Calculated properties

| formula | space group | case | method | result |
|---|---|---|---|---|
| MgTiPd2Cu2Al2 | P-4m2 | - | r2SCAN | EFG asymmetry parameter η at the Pd site 0.23; modulus of the palladium nuclear quadrupole coupling e²Qq/h 31.0 MHz; highest ν_NQR(Pd) 9.21 MHz; V_zz(Cu) 1.32 ×10²¹ V/m²; EFG asymmetry parameter η at the Cu site 0.25; modulus of the copper nuclear quadrupole coupling e²Qq/h 7.03 MHz |
| Y3RuCu2 | P4/mmm | - | r2SCAN | elastic constant C11 154 GPa; elastic constant C12 54.7 GPa; elastic constant C13 53.7 GPa; elastic constant C33 139 GPa; elastic constant C44 38.1 GPa; elastic constant C66 35.2 GPa |
| CsY2TlTe4 | P-6m2 | +1.2% biaxial strain in the (0001) plane | r2SCAN | theoretical band gap 1.47 eV |
| TmRh4B4 | P42/nmc | - | r2SCAN | Re ε_r at 633 nm wavelength -0.61; ε″(633 nm) 20 |
| monoclinic Y₆PTe₃Se₂ | C2/m | - | r2SCAN+rVV10 | Y–P nearest-neighbor distance 2.72 angstrom; Y–Se nearest-neighbor distance 2.88 angstrom; Y–Te nearest-neighbor distance 3.08 angstrom |
| hexagonal Sc₃Mg₃CuGe₂ (scandium magnesium copper germanide) | P6̄2m | - | r2SCAN | ω_p 1.80 eV; root-mean-square Fermi velocity 2.99 ×10⁵ m/s; ρ_0λ product 51.7 ×10⁻¹⁶ Ω m²; plasma frequency along the direction where it is lowest 1.36 eV; maximum plasma frequency 2.47 eV; ρ × λ (best axis) 32.4 ×10⁻¹⁶ Ω m² |
| Sb6MoO12 | R-3 | - | PBEsol | ΔH_f -1.45 eV atom⁻¹ |
| SrV2O2F8 | C2/m | - | r2SCAN+rVV10 | energy above the convex hull 0.0 meV per atom; E_coh 5.16 eV atom⁻¹; mass per unit volume 3.36 g/cc |